Computed values

When the (0001) surface plane of hexagonal titanium rhenium nitride (TiRe4N3) (P63/mmc, no. 194) is calculated with DFT-r2SCAN, the surface energy is 1.26 J/m².
We ran DFT-r2SCAN on tetragonal yttrium gallium germanide (YGaGe) (I41md, no. 109) and found that its electrons per atom (filled shells, Y 4d) is 2.2, its band centre from the Fermi level (filled shells, Y 4d) is -2.63 eV, its electrons per atom (filled shells, Ga 4s) is 1.0, its band centre from the Fermi level (filled shells, Ga 4s) is -8.33 eV, its electrons per atom (filled shells, Ga 4p) is 2.3 and its band centre from the Fermi level (filled shells, Ga 4p) is -4.26 eV.
When hexagonal Al2 Ba5 Er2 O13 Zr1 (P63/mmc, no. 194) is calculated with DFT-r2SCAN (remark: 4f levels left out), the energy above hull is 10 meV/atom and the density is 5.97 g/cm³.
We ran r²SCAN+U+rVV10 on monoclinic cesium lithium vanadium iodide (Cs2LiVI6) (C2/m, no. 12) and found that its sizes of spin moments (with spin-orbit coupling, V) is 2.01 μB.
When Ca3GeO (Pnma) is calculated with DFT-r2SCAN, the electron Frohlich coupling is 0.368, the electron polaron binding is 11 meV, the hole Frohlich coupling is 0.374 and the hole polaron binding is 11 meV.
We ran SOGGA on a neutral zinc vacancy (V_Zn) (6-fold site) in triclinic LaAu9Zn3 intermetallic (P-1, no. 2) (vs. pure elements, 26 atoms/cell) (remark: doubtful: it includes the strain energy of another functional's geometry) and found that its formation energy is 1.30 eV.
We ran r²SCAN+rVV10 on orthorhombic silicon monophosphide (temperature: 300 K) and found that its frequency below which heat is carried (50%) is 71 cm-1 and its frequency below which heat is carried (90%) is 184 cm-1.
When CoNi8Cu2 (C2/m) is calculated with r²SCAN with spin–orbit coupling, the spin magnetisation is 0.73 T.
We ran DFT-r2SCAN on Np5Ge4 (P63/mcm) and found that its calculated band gap is 0.00 eV.
We ran r²SCAN+rVV10 on monoclinic C10H12N2O10S2Zn (P21/c, no. 14) and found that its electrons per atom (filled shells, C 2p) is 2.7, its band centre from the valence band top (filled shells, C 2p) is -5.02 eV, its electrons per atom (filled shells, O 2p) is 4.9, its band centre from the valence band top (filled shells, O 2p) is -3.34 eV, its electrons per atom (filled shells, S 3p) is 1.5 and its band centre from the valence band top (filled shells, S 3p) is -6.90 eV.
We ran DD-RSH-CAM on an iodine-on-tellurium substitution (I_Te) in monoclinic lanthanum gallium telluride (LaGaTe2) (P21/m, no. 11) (Wyck. 2e, frac. coords [0.7, 0.25, 0.42]) and found that its transition level above valence band (+1/0) is 1.37 eV and its transition level below conduction band (+1/0) is 0.00 eV.
When Ag2InGaTe4 (I-4) is calculated with r²SCAN+rVV10, the elastic constant (C16) is -0.2 GPa.
When Cs2SiS3 (C2/m) (-2.25% uniaxial strain along [010], other dimensions held) is calculated with SCAN+rVV10, the energy relative to the unstrained cell is 2.483 meV/atom and the uniaxial stress, positive in tension is -1.090 GPa.
We ran DFT-r2SCAN on D022 WNi3 and found that its elastic constant (C11) is 360 GPa, its elastic constant (C12) is 253 GPa, its elastic constant (C13) is 215 GPa, its elastic constant (C33) is 380 GPa, its elastic constant (C44) is 155 GPa and its elastic constant (C66) is 135 GPa.
We ran r²SCAN with HSE06 band edges on a nitrogen-on-oxygen substitution (N_O) in B8 baria (defect formation energy minimized over growth conditions) and found that its formation energy with Fermi level at valence band top (charge 0) is 1.34 eV and its formation energy with Fermi level at valence band top (charge -1) is 3.47 eV.
We ran DFT-r2SCAN on hexagonal Sc3Ag2In3 intermetallic (P-62m, no. 189) and found that its formation energy is -0.41 eV per atom.
We ran DFT-r2SCAN on Tl2SiSe3 (P-1) (-2.4% biaxial strain in the (001) plane, other dimensions held) and found that its lowest optical phonon at the zone centre (negative if imaginary) is 26.47 cm⁻¹.
We ran DFT-r2SCAN on orthorhombic Sr4Pd3Au intermetallic (Pmm2, no. 25) and found that its interband ε2 (3 eV) is 7.2 and its interband ε2 (5 eV) is 3.8.
We ran r²SCAN+rVV10 shifted to the HSE06 gap on triclinic Bi5 F1 O7 (P-1, no. 2) and found that its onset of direct absorption at 1 per μm is 3.96 eV, its calculated onset above band gap is 0.28 eV, its onset of direct absorption at 10 per μm is 4.15 eV, its direct absorption at 589 nm is 0.00 per μm and its efficiency of an ideal solar cell 0.5 μm thick by direct absorption is 0.1 %.
When monoclinic Al31 Bi1 Ge16 S16 (P2, no. 3) is calculated with r²SCANh, the calculated band gap is 1.46 eV.
When a randomly mixed alloy of (Ni0.25Co0.75)2GeO4 (Fd-3m, no. 227) is calculated with r²SCAN+U, the mixing energy is 1.4 meV/atom, the interaction parameter is 0.026 eV per shared site, the net spin moment is 0.79 μB/atom, the density is 5.88 g/cm³ and the volume above Vegard's law is 0.0 %.
We ran r²SCAN+rVV10 on orthorhombic niobium nickel selenide (NbNiSe5) (Cmcm, no. 63) and found that its formation energy is -0.59 eV per atom.
When orthorhombic KHC4O4F2 (Pbcm, no. 57) is calculated with r²SCAN+rVV10, the calculated band gap is 3.36 eV.
When tetragonal Ga4 Sb2 Sn1 Te1 (I-42m, no. 121) (temperature: 600 K) is calculated with r²SCAN+rVV10, the frequency below which heat is carried in 100 nm grains (50%) is 54 cm-1 and the frequency below which heat is carried in 100 nm grains (90%) is 101 cm-1.